When rhombohedral CdInAlO4 in R3m is calculated with SevenNet-0+D3(BJ) (machine-learned potential), the volume of the conventional unit cell (hexagonal axes) is 262.3 Å³ and the number of atoms in the cell is 21.
When monoclinic CdZnSe2 in Cm is calculated with GGA-PBEsol, the volume of the conventional unit cell is 201.4 Å³ and the number of formula units Z is 2.
When NaCaInF6 in P3 is calculated with HSE06, the volume of the conventional unit cell is 105.9 Å³ and the number of atoms in the cell is 9.
We ran MS2 on cubic LiScAuGa in F-43m and found that its volume of the conventional unit cell (16 atoms) is 258.1 Å³.
We ran r2SCAN+rVV10+SOC on orthorhombic Cs4Au2SbAs in Amm2 and found that its volume of the conventional unit cell is 606.6 Å³, its number of formula units Z is 2 and its volume per atom is 37.91 Å³.
We ran GGA-PBEsol on K3MgZn2P3O12 in C2 and found that its volume of the conventional unit cell is 672.7 Å³, its number of formula units Z is 2 and its volume per atom is 16.02 Å³.
We ran r2SCAN+rVV10 on monoclinic Cu2SnI4 in C2/m and found that its volume of the conventional unit cell is 469.0 Å³, its number of atoms in the cell is 14 and its volume per atom is 33.50 Å³.
When K2Zr4O3N3 in P-3m1 is calculated with r²SCAN, the volume of the conventional unit cell (Z = 2) is 327.8 Å³.
We ran r2SCAN-L on rhombohedral Y2AsTe in R-3m and found that its volume of the conventional unit cell (hexagonal axes) is 321.5 Å³, its number of atoms in the cell is 12 and its volume per atom is 26.79 Å³.
When tetragonal LaAgSb2 in P4/nmm is calculated with r²SCAN, the volume of the conventional unit cell is 214.6 Å³ and the number of atoms in the cell is 8.
When CaInSCl in R3m is calculated with LDA, the volume of the conventional unit cell (hexagonal axes) is 307.4 Å³ and the number of formula units Z is 3.
We ran r²SCAN on cubic HfRuIrAl in F-43m and found that its volume of the conventional unit cell (16 atoms) is 244.0 Å³.